At the DFT (r2SCAN) level, A15 V3Co shows a cell volume V (8 atoms) of 98.32 Å³ and a volume per atom of 12.29 Å³.

At the DFT (r2SCAN) level, BaSi(PO4)2 [C2/m] shows a cell volume V (24 atoms) of 300.0 Å³ and a volume per atom of 12.50 Å³.

According to hybrid DFT (HSE06), NiCu [Pm-3m] has a cell volume V (2 atoms) of 23.01 Å³.

At the PET-OMat-S (machine-learned potential) level, Sc3BN4 [C2/m] shows a cell volume V (16 atoms) of 166.4 Å³.

According to DFT (r2SCAN), molybdenum boron carbide [Cmcm] has a cell volume V (Z = 4) of 165.3 Å³.

At the DFT (r2SCAN) level, MgZn4Se2Te3 [I-4m2] shows a cell volume V of 538.3 Å³, a number of atoms in the cell of 20 and a volume per atom of 26.91 Å³.

According to PET-MAD-S 1.6 (machine-learned potential), MgTi2Zr [P4mm] has a cell volume V (4 atoms) of 80.28 Å³ and a volume per atom of 20.07 Å³.

At the PET-OMAD-S (machine-learned potential) level, HfZr2N3 [C2/m] shows a cell volume V (12 atoms) of 139.7 Å³.